Computed values

[r2SCAN+U] NiSnTaO6 in No. 102: electrons per atom (filled shells, Ni 3d) = 8.0, band centre from the valence band top (filled shells, Ni 3d) = -3.41 eV, electrons per atom (filled shells, Sn 5s) = 0.6, band centre from the valence band top (filled shells, Sn 5s) = -6.98 eV, electrons per atom (filled shells, Sn 5p) = 0.8, band centre from the valence band top (filled shells, Sn 5p) = -4.59 eV
[AMSET without the carriers' screening of phonons (r2SCAN's bands fitted to HSE06's, with spin-orbit coupling)] pyrite-type magnesium ditelluride, temperature: 600, bands: hse06, carriers: electrons, doping: 19: mobility of electrons at 600 K by AMSET = 15 cm²/(V s), mobility of electrons at 600 K by AMSET along the second-best axis = 15 cm²/(V s), share of polar phonons in the pure crystal's scattering of electrons at 600 K = 93 %, rate at which polar phonons scatter electrons in the pure crystal at 600 K = 113.8 per ps, mobility with 10¹⁹ electrons per cm³ at 600 K by AMSET = 12 cm²/(V s), conductivity with 10¹⁹ electrons per cm³ at 600 K by AMSET = 19 S/cm
[r²SCAN] Cs2CdSnF6 in No. 123: calculated least direct gap with spin-orbit coupling = 2.44 eV
[r²SCAN] thallium (Tl) in No. 194, (10-11) slab, outermost layer Tl, subsurface Tl: outer atoms move out from slab middle (Tl) = -0.41 Å
[r2SCAN+rVV10] Rb2LiLuCl6 in No. 225: field gradient Vzz (Rb) = 0.00 ×10²¹ V/m², field gradient Vzz (Li) = 0.00 ×10²¹ V/m², field gradient Vzz (Lu) = 0.00 ×10²¹ V/m², field gradient Vzz (Cl) = 4.43 ×10²¹ V/m², field gradient's asymmetry (Cl) = 0.00, quadrupole coupling size (Cl) = 8.75 MHz
[r2SCAN+D4] Sb8S3 in No. 166: net magnetic moment = 0.00 μB/atom
[r²SCAN] Sc6RhAs2 in No. 157, Ti_Sc (12-fold site), 1 out of 18: lattice constant a = 7.342 Å, lattice constant c = 3.843 Å, mean distance from the doped site to its 12 nearest neighbours = 2.993 Å, change in volume per atom = -1.037 %
[r²SCAN] YAg2Au4Al in No. 166: mean Bader basin volume (Y) = 14.0 Å³, mean Bader basin volume (Ag) = 17.0 Å³, mean Bader basin volume (Au) = 22.9 Å³, mean Bader basin volume (Al) = 8.0 Å³